{"formula": "TiPtSi (titanium platinum silicide)", "sg": "Pnma", "case": "(001) slab, terminated by Pt over Si", "xc": "r²SCAN", "γ_surf [J m-2]": 2.42}
{"formula": "intermetallic LaAgHg", "sg": "P-6m2", "xc": "r²SCAN", "principal EFG component Vzz at the La site [×10²¹ V/m²]": 9.76, "EFG asymmetry parameter η at the La site": 0.00, "La quadrupolar coupling constant CQ (absolute value) [MHz]": 48.6, "maximum lanthanum nuclear quadrupole resonance (NQR) frequency [MHz]": 10.4, "principal EFG component Vzz at the Ag site [×10²¹ V/m²]": 15.2, "EFG asymmetry parameter η at the Ag site": 0.00}
{"formula": "intermetallic V6InSn", "sg": "Pm-3", "xc": "r²SCAN", "C11 [GPa]": 223, "C12 [GPa]": 58.5, "C44 [GPa]": 53.4}
{"formula": "LuNbS4 (lutetium niobium sulfide)", "sg": "C2/c", "xc": "optB88-vdW", "remark": "doubtful: it includes the strain energy of another functional's geometry", "E_f [eV per atom]": -1.58}
{"formula": "MoN2 (molybdenum nitride)", "sg": "P-6m2", "xc": "r²SCAN", "mean force-constant self-term for Mo [N/m]": 623, "mean force-constant self-term for N [N/m]": 391}
{"formula": "Na2CdGeSe4", "sg": "C2", "xc": "r2SCAN+rVV10", "mean atomic volume [A^3/atom]": 25.9}
{"formula": "Sn4AsTe2Se", "sg": "P2/m", "case": "119Sn Mössbauer spectrum", "xc": "r2SCAN+rVV10", "site-averaged isomer shift δIS (CaSnO3 or SnO2 reference) [mm/s]": 3.23}
{"formula": "In3SbTe2", "sg": "P-3m1", "xc": "r2SCAN+rVV10", "absorptive part of the interband relative permittivity at 0.5 eV": 47, "absorptive part of the interband relative permittivity at 0.75 eV": 13, "absorptive part of the interband relative permittivity at 1 eV": 7.2, "absorptive part of the interband relative permittivity at 1.25 eV": 6.8, "absorptive part of the interband relative permittivity at 1.5 eV": 8.6, "absorptive part of the interband relative permittivity at 2 eV": 23}
{"formula": "Ba8Rh3RuO16 (barium rhodium ruthenium oxide)", "sg": "I4/mmm", "xc": "r²SCAN", "principal EFG component Vzz at the Ru site [×10²¹ V/m²]": -5.37, "EFG asymmetry parameter η at the Ru site": 0.00, "Ru quadrupolar coupling constant CQ (absolute value) [MHz]": 59.8, "maximum ruthenium nuclear quadrupole resonance (NQR) frequency [MHz]": 17.9}
{"formula": "La2CoNiC (lanthanum cobalt nickel carbide)", "sg": "P4/mmm", "xc": "r2SCAN+SOC", "Co orbital moment for magnetization along the c axis [μ_B]": 0.058, "orbital magnetic moment of cobalt with spins along the a axis [μ_B]": 0.048, "orbital magnetic moment of nickel with spins along the a axis [μ_B]": 0.019}
{"formula": "intermetallic CaLa4Bi5", "sg": "Immm", "xc": "r2SCAN+rVV10", "shortest La–Bi bond length [Å]": 3.27, "shortest Ca–Bi bond length [Å]": 3.30}
{"formula": "MgAs2 (magnesium arsenide)", "sg": "I4122", "xc": "r2SCAN+SOC", "intrinsic Seebeck coefficient along the a axis at 600 K [μV/K]": -608, "intrinsic Seebeck coefficient along the a axis at 900 K [μV/K]": -490, "intrinsic c-axis thermopower at 600 K [μV/K]": -325, "intrinsic c-axis thermopower at 900 K [μV/K]": -261}